Within r²SCAN, FeNi9Ga2 [P-3m1] is found to have a cell volume (Z = 1) of 132.1 Å³. Cu5Pt3 [#12] was studied in r²SCAN, where its cell volume equals 208.6 Å³ and its number of formula units Z equals 2. Ge3Si2 [#166] was studied in PET-OMat-S (machine-learned potential), where its cell volume (hexagonal axes) equals 669.1 Å³, its number of formula units Z equals 6 and its volume per atom equals 22.30 Å³. Within r²SCAN+rVV10, Ag2SrGeSe4 [#23] is found to have a cell volume (16 atoms) of 401.8 Å³. SiSn [R3m] was studied in GGA-PBE, where its cell volume (hexagonal axes) equals 1191 Å³ and its number of atoms in the cell equals 42. β-molybdenum digermanide [#139] was studied in GGA-PBE, where its cell volume (6 atoms) equals 92.41 Å³ and its volume per atom equals 15.40 Å³. Within r²SCAN+D3(BJ), ordered HfSnS2.5Se1.5 [#156] is found to have a cell volume (12 atoms) of 284.4 Å³. Zn4Hg5S3Te6 [P1] was studied in PET-OMat-S (machine-learned potential), where its cell volume equals 542.7 Å³ and its number of formula units Z equals 1. Within N12, Cd3Hf5 [#123] is found to have a cell volume (8 atoms) of 168.1 Å³ and a volume per atom of 21.01 Å³. Within GGA-PBE, InSr2LiSb2 [#31] is found to have a cell volume (Z = 2) of 372.1 Å³. Within PET-OMAD-S (machine-learned potential), GaAg6Sb [#25] is found to have a cell volume of 140.2 Å³ and a number of atoms in the cell of 8. Within r²SCAN+rVV10, AcTlI [#164] is found to have a cell volume (6 atoms) of 237.2 Å³.